{"formula": "Si2AsN3", "sg": "P21", "xc": "SCAN", "remark": "doubtful: it includes the strain energy of another functional's geometry", "mixing energy relative to SiN2 and SiAs2 in the Pa-3 structure [meV atom⁻¹]": 319.9}
{"formula": "potassium silver manganese chloride K3AgMn2Cl9", "sg": "#164", "xc": "DFT-HSE06", "computed band gap in one spin channel [eV]": 5.21}
{"formula": "N-wollastonite (YSiO2N)", "sg": "#15", "case": "S-on-N substitution (SN), 8f site at (0.1, 0.34, 0.12), most favorable growth conditions for the defect", "xc": "r2SCAN with HSE06 band edges", "remark": "further charges may be stable; By its imaginary polar vibration the perfect crystal would distort at 0 K, and these numbers are for the undistorted form", "defect formation energy ΔHD,q (q = 0, EF = EV) [eV]": 4.44, "defect formation energy ΔHD,q (q = -1, EF = EV) [eV]": 8.23, "defect formation energy ΔHD,q (q = -2, EF = EV) [eV]": 13.24, "defect formation energy ΔHD,q (q = -3, EF = EV) [eV]": 18.07}
{"formula": "amorphous Sc0.49Zr0.3Hf0.21O1.75", "xc": "r2SCAN+rVV10", "remark": "a learned potential made the glass", "average Born effective charge of Hf [e]": 4.96, "average Born effective charge of O [e]": -2.52, "average Born effective charge of Sc [e]": 3.82, "average Born effective charge of Zr [e]": 5.03}
{"formula": "dolomite-type CaSn(BO3)2", "case": "La-on-Ca substitution (LaCa), growth conditions giving the lowest defect formation energy", "xc": "r2SCAN with HSE06 band edges", "defect formation energy ΔHD,q (q = +1, EF = EV) [eV]": -3.16, "defect formation energy ΔHD,q (q = -1, EF = EV) [eV]": 6.52}
{"formula": "MgNiP4O12", "sg": "#15", "xc": "Slack's formula on r2SCAN+U's elastic constants", "lattice thermal conductivity at 300 K from the Slack model [W/m·K]": 4.25}
{"formula": "calcium gallium phosphide Ca3Ga2P4", "sg": "#15", "xc": "r2SCAN+SOC", "intrinsic carrier concentration at 900 K [per cm³]": 3.3e+16}
{"formula": "CdCr2(P2O7)2", "sg": "#2", "xc": "DFT-HSE06", "max abs(m) in Cr atomic spheres [Bohr magnetons]": 2.42}